When C₁₁H₈BrNO₃ (P1̄) is calculated with r²SCAN+rVV10, the shear modulus is 5.7 GPa, the elastic modulus is 15.2 GPa, the Poisson's ratio σ is 0.33, the volumetric mass density is 1.84 g/cm³, the B is 13.2 GPa and the A^U is 5.3.
When Rb3YAs2S8 (P21) is calculated with r²SCAN+rVV10, the sulfur 3p occupation number per atom is 4.7 and the normalized first moment of the occupied S 3p projected density of states about the VBM is -1.92 eV.
When CrAl₂ (Pnma) is calculated with r²SCAN, the EFG tensor eigenvalue Vzz for Cr is 1.07 ×10²¹ V/m², the Cr quadrupolar asymmetry parameter ηQ is 0.18, the Cr NQCC (absolute value) is 3.87 MHz and the highest ν_NQR(Cr) is 1.94 MHz.
When Y₃CrC₃ (Cmcm) is calculated with GGA-PBEsol, the volumetric mass density is 5.36 g/cm³, the energy relative to competing phases is 4 meV/atom and the total DOS at the Fermi energy is 0.42 per eV per atom.
We ran HSE06+D3(BJ) on TiVI6 (P-31m) (remark: not the ground state) and found that its computed bandgap is 0.81 eV.
We ran r²SCAN+D3(BJ) on α-V₂O₅ and found that its frequency of the lowest Γ-point optical mode (negative values denote imaginary frequencies) is 64.74 cm^-1.
When Ta₂NiIrPt₂Zn₂ (C222) (+1.6% (001) biaxial strain, out-of-plane dimension fixed) is calculated with CHGNet 0.3.0 (machine-learned potential), the strain energy per atom is 10.03 meV/atom and the average in-plane normal stress (+ tensile, − compressive) is 6.405 GPa.
When W4Fe3 (P6/mmm) is calculated with r²SCAN, the spectral reflectance R(λ) at 450 nm is 59 %, the spectral reflectance R(λ) at 550 nm is 59 %, the spectral reflectance R(λ) at 633 nm is 64 % and the spectral reflectance R(λ) at 650 nm is 65 %.
We ran r²SCAN on BeSnN₂ (I4̄2d) (remark: signs depend on the cell's orientation) and found that its linear EO (Pockels) coefficient r41 is 1.21 pm/V and its linear EO (Pockels) coefficient r63 is 0.89 pm/V.
We ran r²SCAN+U on Ba2Zn2Ga2Cr7Sn2O22 (P-3m1) (at 300 K) and found that its phonon frequency below which 50% of the heat is carried is 64 cm^-1 and its phonon frequency below which 90% of the heat is carried is 273 cm^-1.
When NbPSe (Immm) is calculated with r²SCAN, the λ is 0.42, the partial λ of the lowest three phonon branches relative to λ_tot is 23 %, the critical temperature for superconductivity is 0.60 K, the superconducting critical temperature Tc (anisotropic calculation) is 1.1 K, the critical temperature Tc estimated with McMillan's equation is 0.70 K and the Allen-Dynes superconducting critical temperature is 0.71 K.
When BaMoO₄ (I4₁/a) (under 16 GPa) is calculated with TASK (remark: doubtful), the direction-averaged hole mass mh (harmonic mean) is 2.532 m_0.
When Mg₂Si(110) covered by GdGaO₃(001) is calculated with r²SCAN+rVV10 with HSE06 band edges (remark: 4f levels left out), the valence band discontinuity ΔEv (positive if higher in GdGaO₃) is -3.71 eV and the conduction band discontinuity ΔEc (positive if higher in GdGaO₃) is 1.57 eV.
We ran r²SCAN on MgBeSe2 (I-42d) and found that its BTE-calculated LTC along the a axis at 300 K using r2SCAN is 19.83 W/(m K), its lattice thermal conductivity along the b axis at 300 K (BTE, r2SCAN) is 19.83 W/(m K), its lattice thermal conductivity along [001] at 300 K obtained by solving the BTE with r2SCAN force constants is 17.29 W/(m K), its r2SCAN BTE mean free path Λ50 at 50% thermal conductivity accumulation at 300 K is 118.9 nm, its lattice contribution to the thermal conductivity at 300 K (directional average, single isotope per element, r2SCAN + BTE) is 20.86 W/(m K) and its four-phonon scattering rate of heat-carrying phonons normalized to their total rate at 300 K (Boltzmann equation, r2SCAN functional) is 7.1 %.
We ran r²SCAN on Ag₃Pd₃IrO₈ (C2/m) and found that its computed bandgap is 0.00 eV.
When Nb2Rh2InSb (I-42d) is calculated with r²SCAN shifted to the HSE06 gap, the long-wavelength index of refraction is 4.51, the high-frequency dielectric constant ε∞ is 20.3, the refractive index at 589 nm is 6.35, the long-wavelength birefringence is 0.032, the double refraction for 589 nm light is 0.171 and the direct absorption onset at α = 1 μm⁻¹ is 1.18 eV.
When a (041)-oriented surface of YNiAl₂ (Cmcm) (spin polarization neglected) is calculated with r²SCAN, the WF is 3.73 eV.
We ran r²SCAN on Ti₃TaN (C2/m) and found that its hyperbolic bandwidth is 0.00 eV and its mean interband ε″ (800–2500 nm) is 48.
When Fe₄Ge (P1̄) is calculated with r²SCAN, the density of electronic states at εF is 0.39 per eV per atom.
We ran GGA-PBEsol on LaPdMnGe2 (I-4m2) (-1% biaxial strain in the (110) plane) and found that its frequency of the lowest Γ-point optical mode (negative values denote imaginary frequencies) is 72.18 cm^-1.
We ran r²SCAN on SrCaPd₂Zn (Imm2) and found that its average atomic basin volume of strontium from Bader analysis is 19.6 Å³, its average atomic basin volume of calcium from Bader analysis is 15.3 Å³, its average atomic basin volume of palladium from Bader analysis is 28.4 Å³ and its average atomic basin volume of zinc from Bader analysis is 21.5 Å³.
We ran r²SCAN+rVV10 on Cu₃(SeO₃)₂Cl₂ (C2/m) and found that its effective mass of electrons is 1.60 m_0.
We ran r²SCAN on CuSbOSe (Pmc2₁) and found that its oxygen 2p occupation number per atom is 5.0, its normalized first moment of the occupied O 2p projected density of states about the VBM is -5.70 eV, its selenium 4p occupation number per atom is 4.7 and its normalized first moment of the occupied Se 4p projected density of states about the VBM is -3.68 eV.
When interstitial H in La4Zr3O12 (P1) is calculated with HSE, the (+1/−1) charge transition level above the VBM is 3.50 eV and the (+1/−1) charge transition level below the CBM is 1.97 eV.